{"formula": "NiSn2Te3", "sg": "Pc", "xc": "r²SCAN+rVV10", "total spin moment [μB/formula unit]": 0.00}
{"formula": "NaMgCuF6", "sg": "P312", "xc": "vdW-DF-C09", "remark": "other calculations of this phase find no net moment", "magnetic moment [μB/formula unit]": 2.00}
{"formula": "cubic KSbF6", "xc": "r²SCAN+rVV10", "net magnetisation per formula unit [μ_B]": 0.00}
{"formula": "Sc2NiIr", "sg": "Fm-3m", "xc": "r2SCAN meta-GGA", "net magnetic moment [μB/formula unit]": 0.00}